Calculated properties

Within r²SCAN+rVV10, C8H6ClNO2 [#19] is found to have an energy above the convex hull of 279 meV/atom, a cohesive energy of 5.11 eV per atom and a volumetric mass density of 1.71 g/cm^3. the titanium palladium gallium antimonide Ti2Pd2GaSb [#122] was studied in PBEsol (remark: doubtful), where its electron effective mass m* equals 0.95 m_0.